{"formula": "double perovskite Ba₂CoWO₆", "case": "pair of Co_W and W_Co antisite defects, charge: 0", "xc": "r²SCAN+U", "energy to exchange two nearby atoms [eV]": 3.44}